Calculated properties

r2SCAN and r2SCAN+rVV10 predicts that Ba3SeS2 [P-3m1] has a static relative permittivity of 12.4.
r2SCAN, from the Fermi surface gives Cu5Sc [F-43m] a mean plasma energy ħω_p of 4.09 eV.